Simulation summary

compound  symmetry  theory  remark  magnetic moment per formula unit [μB]
CaIn$_8$  I4/mmm  r²SCAN  -  0.00
Ba$_2$RuFeO$_6$  Fm$\bar{3}$m  WC  other calculations of this phase find no net moment  6.31
CrMn$_2$AlB$_4$  Pmmm  PBEsol  -  0.00
CeB4  P4/mbm  vdW-DF2  -  0.44
Na$_2$PtSe$_2$  Cmc2$_1$  r2SCAN+rVV10  -  0.00
Ti$_3$Fe$_6$InGa$_2$  Immm  PBEsol  another spin order may be lower  2.66
CrGe$_4$  Im$\bar{3}$m  r²SCAN  other calculations of this phase find no net moment  2.32
LiAgAu$_2$Ti$_2$O$_6$  C2  r²SCAN  -  0.00
HfTaSi$_3$Cl  Cmcm  r2SCAN+rVV10  -  0.00
CaNiF$_5$  C2/m  r2SCAN+U  -  0.00
Ba$_2$SnBr$_3$Cl$_3$  Pnma  HSEsol  -  0.00
MgZrF6  P42/m  r²SCAN  -  0.00
half-Heusler YNiSb  -  PBE  -  0.00
CaFeO(BO3)  Pm  r²SCAN  -  0.00
SrB$_2$Se$_4$  I422  HSE06+D3  -  0.00
Fe$_5$SiB$_2$  I4/mcm  r²SCAN  -  11.3
Rb$_3$Eu$_2$H$_7$  I4/mmm  PBE  -  14.00
Co2RuNiCu3  Fmm2  r2SCAN+rVV10  another spin order may be lower  4.49
Fe2AlB2  Cmmm  PBE  -  2.64
Ta$_2$W$_3$Si$_{10}$  I4/mmm  optB88-vdW  -  0.00
TaVRu$_2$  I4/mmm  PBEsol  -  0.00
Ca$_2$Sn$_3$O$_8$  C2/m  r²SCAN  -  0.00
hexagonal Laves phase GdRu$_2$  -  rVV10  -  6.76
CaPaF$_6$  P321  r²SCAN  the magnetic order is undecided  1.00
CrMnSe2  Imm2  r²SCAN  another spin order may be lower  8.43
RbPb$_2$I$_5$  I4/mcm  vdW-DF3-opt2  -  0.00
ErSc3O6  Ibca  PBEsol  4f moments left out  0.00
Nb$_4$O$_5$  Cmmm  r²SCAN  -  0.00
Li$_2$AgP$_4$O$_{12}$  P$\bar{1}$  r²SCAN  -  0.00
MnPd$_4$Pt$_4$  I4/mmm  r²SCAN  -  6.47
RuAs  Pm-3m  r²SCAN  the magnetic order is undecided  0.35
BaV$_6$O$_{11}$  P6$_3$/mmc  revPBE+D3  -  10.00